Computed values

Crystal, Symmetry, Functional, Result
B2 LaMg, Pm-3m, r2SCAN+D4, conventional cell volume (2 atoms) 62.40 Å³; volume per atom 31.20 Å³
simple cubic Bi, Pm-3m, PET-MAD-S 1.6 (machine-learned potential), cell volume (1 atom) 34.45 Å³; volume per atom 34.45 Å³
Ag3PS4, "P-43m, cubic", BLYP, unit-cell volume 196.1 Å³; number of atoms in the cell 8
PbCsI2Br, "P4/mmm, tetragonal", SevenNet-0 (machine-learned potential), unit cell volume (5 atoms) 246.5 Å³; volume per atom 49.29 Å³
CrMn3, Pm-3m, MS-PBEl, unit cell volume (4 atoms) 42.55 Å³
SnTe, Pm-3m, r2SCAN+rVV10, cell volume V 57.42 Å³; number of atoms in the cell 2
Ru5Ir6Co, Immm, PET-OMat-S (machine-learned potential), cell volume V 333.7 Å³; number of formula units Z 2
Pt2Se2ClF3, P1, vdW-DF3-opt1, cell volume V (Z = 1) 141.3 Å³
Zn2SbN3, Imm2, DFT-r2SCAN, conventional cell volume (12 atoms) 155.0 Å³
Li4BaSb2, C2/m, PET-OMAD-S+D3(BJ) (machine-learned potential), unit cell volume (14 atoms) 312.3 Å³
Zn2Au, "I4/mmm, tetragonal", PET-MAD-S 1.6 (machine-learned potential), unit cell volume 91.87 Å³; number of formula units Z 2; volume per atom 15.31 Å³
Cu3Sb, R-3m, MACE-MPA-0 (machine-learned potential), volume of the conventional unit cell (hexagonal axes) 178.3 Å³; number of atoms in the cell 12
TiBrCl3, "P1, triclinic", r2SCAN+D3(BJ), unit-cell volume (Z = 2) 257.5 Å³; volume per atom 25.75 Å³
Hg4Se3S, "Amm2, orthorhombic", DFT-r2SCAN, cell volume V 482.3 Å³; number of atoms in the cell 16
Zn8MgSr3, "R3m, rhombohedral", DFT-r2SCAN, unit cell volume (hexagonal axes) 750.6 Å³; number of formula units Z 3; volume per atom 20.85 Å³
Pb2CdBeSe4, P3m1, DFT-HSE06, volume of the conventional unit cell 239.1 Å³; number of formula units Z 1